formula	space group	functional	result
Zn₆TeS₂Se₃	No. 5	DFT-PBEsol	cell volume V 530.9 Å³; number of formula units Z 2
Ba₇Ca₈ZnO₁₆	No. 6	r2SCAN0	volume of the unit cell 555.8 Å³; number of atoms in the cell 32